Simulation summary

Calculations on Au2ZnCd (P2/m) with AM05 yield a cell volume V of 66.87 Å³ and a number of formula units Z of 1.
Calculations on copper dioxide (Fd-3m) with PET-OMat-S (machine-learned potential) yield a cell volume of 553.4 Å³, a number of formula units Z of 16 and a volume per atom of 11.53 Å³.
With HSE06, we obtain for Sr2CaAl (P4mm) a cell volume V (4 atoms) of 160.9 Å³.
Calculations on SnCoGe (F-43m) with MS0 yield a unit cell volume of 201.1 Å³ and a number of atoms in the cell of 12.
Calculations on ordered Cd0.25Zn0.75O (R-3m) with SevenNet-0+D3(BJ) (machine-learned potential) yield a unit cell volume (hexagonal axes, 24 atoms) of 258.2 Å³.
Calculations on MgAl2GeO6 (P-3m1) with PET-OMAD-S+D3(BJ) (machine-learned potential) yield a unit-cell volume of 104.6 Å³ and a number of formula units Z of 1.
With SOGGA, we obtain for Ir6Cu3MgZn2 (Cmm2) a unit cell volume of 323.2 Å³ and a number of atoms in the cell of 24.
With HSE06, we obtain for La3TiO6 (Cmc21) a cell volume V of 641.2 Å³ and a number of formula units Z of 4.
Calculations on YNbSe4 (C2/c) with PBEsol yield a volume of the conventional unit cell of 572.5 Å³, a number of atoms in the cell of 24 and a volume per atom of 23.85 Å³.
With r²SCAN, we obtain for Sc2Co3Ir (P63/mmc) a cell volume (Z = 2) of 172.4 Å³.
Calculations on ZrTi2Sb3 (Pmc21) with r²SCAN yield a volume of the conventional unit cell of 272.4 Å³, a number of atoms in the cell of 12 and a volume per atom of 22.70 Å³.
Calculations on alpha-trilithium antimonide with GAM yield a volume of the unit cell (Z = 2) of 168.0 Å³.